Computed values

At the r2SCAN meta-GGA level, Au6SbSn2 (C2/m) shows a product of resistivity and electron mean free path along the least favourable axis of 18.3 ×10⁻¹⁶ Ω m².

According to r2SCAN meta-GGA, Hf5N5Sc (C2/m) has a product of resistivity and electron mean free path along the least favourable axis of 17.4 ×10⁻¹⁶ Ω m².

According to r2SCAN meta-GGA, Ti2GeSi (Amm2) has a product of resistivity and electron mean free path along the least favourable axis of 31.4 ×10⁻¹⁶ Ω m².

At the r2SCAN meta-GGA level, La3HfN4 (Pmn21) shows a product of resistivity and electron mean free path along the least favourable axis of 148 ×10⁻¹⁶ Ω m² and a spin polarization of the current of 19 %.

According to r2SCAN meta-GGA, MgRh3Sr3 (Cmcm) has a product of resistivity and electron mean free path along the least favourable axis of 52.3 ×10⁻¹⁶ Ω m².

At the r2SCAN meta-GGA level, Mg3Pt12Ti (P4/mmm) shows a product of resistivity and electron mean free path along the least favourable axis of 14.8 ×10⁻¹⁶ Ω m².

According to r2SCAN meta-GGA, BiMn2Se4 (Cmcm) has a product of resistivity and electron mean free path along the least favourable axis of 56.0 ×10⁻¹⁶ Ω m² and a spin polarization of the current of 100 %.

According to r2SCAN meta-GGA, Ba2AuIn3Ga4 (P-4m2) has a product of resistivity and electron mean free path along the least favourable axis of 45.9 ×10⁻¹⁶ Ω m².

At the r2SCAN meta-GGA level, FeGaY2 (P4/mmm) shows a product of resistivity and electron mean free path along the least favourable axis of 51.2 ×10⁻¹⁶ Ω m².

At the r2SCAN meta-GGA level, Ca2LaRh (Pnma) shows a product of resistivity and electron mean free path along the least favourable axis of 54.2 ×10⁻¹⁶ Ω m².

At the r2SCAN meta-GGA level, Ga2Rh2Zn (P4/mbm) shows a product of resistivity and electron mean free path along the least favourable axis of 17.2 ×10⁻¹⁶ Ω m².

At the r2SCAN meta-GGA level, CoDy2Ga8 (P4/mmm) shows a product of resistivity and electron mean free path along the least favourable axis of 29.3 ×10⁻¹⁶ Ω m².

According to r2SCAN meta-GGA, Ni15PdTi4 (P4/mmm) has a product of resistivity and electron mean free path along the least favourable axis of 63.5 ×10⁻¹⁶ Ω m² and a spin polarization of the current of 17 %.

According to r2SCAN meta-GGA, Ca2PdPt3Sn4 (P-4m2) has a product of resistivity and electron mean free path along the least favourable axis of 42.2 ×10⁻¹⁶ Ω m².

According to r2SCAN meta-GGA, Hf4SnSi (P4/mcc) has a product of resistivity and electron mean free path along the least favourable axis of 34.4 ×10⁻¹⁶ Ω m².

At the r2SCAN meta-GGA level, Cr2Ni5Rh (Immm) shows a product of resistivity and electron mean free path along the least favourable axis of 7.34 ×10⁻¹⁶ Ω m² and a spin polarization of the current of -20 %.

According to r2SCAN meta-GGA, Co5Ir3 (C2/c) has a product of resistivity and electron mean free path along the least favourable axis of 14.6 ×10⁻¹⁶ Ω m² and a spin polarization of the current of -41 %.

According to r2SCAN+rVV10, NbS6Zr2 (C2/m) has a product of resistivity and electron mean free path along the least favourable axis of 257 ×10⁻¹⁶ Ω m².

At the r2SCAN meta-GGA level, HfMg4N8Nb3 (R-3m) shows a product of resistivity and electron mean free path along the least favourable axis of 42.6 ×10⁻¹⁶ Ω m².

According to r2SCAN meta-GGA, Mo5V (Cmmm) has a product of resistivity and electron mean free path along the least favourable axis of 8.18 ×10⁻¹⁶ Ω m².

At the r2SCAN meta-GGA level, La3Mg3Ir2Au (P-62m) shows a product of resistivity and electron mean free path along the least favourable axis of 28.8 ×10⁻¹⁶ Ω m².

At the r2SCAN meta-GGA level, Hf4IrAs (P4/mcc) shows a product of resistivity and electron mean free path along the least favourable axis of 28.6 ×10⁻¹⁶ Ω m².

At the r2SCAN meta-GGA level, BaCaPt2Sn4 (Amm2) shows a product of resistivity and electron mean free path along the least favourable axis of 24.3 ×10⁻¹⁶ Ω m².

According to r2SCAN+rVV10, SeTe3 (P4/mmm) has a product of resistivity and electron mean free path along the least favourable axis of 7.29 ×10⁻¹⁶ Ω m².